crystal  symmetry  system  method  remark  result
monoclinic MnFe3Te4  Cm, no. 8  -  r²SCAN  -  mean vibrational wavenumber of the Mn sublattice 168 1/cm; mean vibrational wavenumber of the Fe sublattice 162 1/cm; mean vibrational wavenumber of the Te sublattice 105 1/cm
ZrMnCoGe  F-43m  -  HSE06  -  average volume per atom 13.4 Å³ per atom
La2SiO5  C2/c  -  r²SCAN  -  minimum Si–O interatomic distance 1.62 Å; minimum La–O interatomic distance 2.38 Å
hexagonal Zr6AlTe2  P-62m, no. 189  -  r²SCAN  -  R at λ = 450 nm 43 %; R at λ = 550 nm 55 %; R at λ = 633 nm 62 %; R at λ = 650 nm 62 %
monoclinic MnScN2  C2/m, no. 12  -  r²SCAN  elastically unstable  elastic tensor component C46 -207 GPa
trigonal SrZn2As2  P-3m1, no. 164  -  ensemble Monte Carlo (on r2SCAN's valleys corrected by HSE06)  with couplings borrowed from higher states  electron drift velocity reduction from E_peak to 2E_peak 13 %; maximum electron drift velocity 1.09 10⁷ cm/s; field required for 90% of maximum electron velocity 18 kV/cm; longitudinal electron mobility (∥ E, Monte Carlo) 720 cm2/V·s; electron ⟨E⟩ at 100 kV/cm 0.430 eV; average electron velocity over the first 50 nm at 100 kV/cm 1.45 10⁷ cm/s
cubic LaH2 (111) grown on triclinic In4Sn3O12 (001)  -  -  r2SCAN+rVV10  this method failed a lab check: work of separation  interface separation energy 2.54 J m⁻²
rhombohedral V2GaC  R-3m, no. 166  -  PET-MAD-S 1.6 (machine-learned potential)  -  lowest zone-center optical phonon frequency (negative if imaginary) 133.8 1/cm
monoclinic Ti3SnO8  P2, no. 3  free carriers (electrons)  HSE06 + spin-orbit coupling  -  Seebeck coefficient at 300 K and a carrier concentration of 1e+18 cm⁻³ -554 μV K⁻¹; Seebeck coefficient at 300 K and a carrier concentration of 1e+19 cm⁻³ -357 μV K⁻¹; Seebeck coefficient at 300 K and a carrier concentration of 1e+20 cm⁻³ -171 μV K⁻¹; Seebeck coefficient at 300 K and a carrier concentration of 1e+21 cm⁻³ -52 μV K⁻¹
rhombohedral AlSnS2  R-3m, no. 166  -  r²SCAN  -  average volume per atom 21.1 Å³ per atom
orthorhombic Ni6Co3S8  Imm2, no. 44  -  r²SCAN  metallic, and in good metals electrons carry most of the heat  ratio of bulk to shear moduli (K/G) 2.18; vl 5.30 km/s; shear-wave speed cs 2.83 km/s; Debye velocity 3.16 km/s; T_Debye 386 K; minimal lattice thermal conductivity (k_min) 1.0 W m-1 K-1
monoclinic Cs3Y2ScS6  C2/m, no. 12  -  r2SCAN + spin-orbit coupling  -  SOC-corrected r2SCAN band gap 2.28 eV
tetragonal LiNbPt2  P4/mmm, no. 123  -  r²SCAN  -  crystal density 14.08 g/cm^3; average nearest-neighbor distance 2.629 Å; unit-cell edge length a 2.885 Å; c 6.944 Å; average Li-site bond length (12 nearest neighbors) 2.680 Å
rhombohedral CaPS3  R-3, no. 148  two-dimensional structure, 3-layer stack  rVV10  -  cleaving energy 0.30 J m⁻²
tetragonal La2Ru7B8  P42/m, no. 84  -  r²SCAN  -  formation enthalpy -0.57 eV atom⁻¹
perovskite DyGaO3  -  -  r²SCAN  -  highest phonon frequency ω_max 680 1/cm; average phonon wavenumber 340 1/cm; Debye temperature from the mean lattice vibrational frequency 651 K; maximum phonon gap 33 1/cm; ZPE 63.2 meV per atom; specific heat capacity at constant volume cV (T = 298 K) 0.348 J/g·K